Simulation summary

Within r2SCAN, triclinic Li11Ni2N5 (space group #1) is found to have a total magnetic moment of 0.00 μB per formula unit.

monoclinic CuMoP2S6 (space group #5) was studied in rev-vdW-DF2 (remark: another spin order may be lower), where its net magnetic moment per f.u. equals 3.00 Bohr magnetons.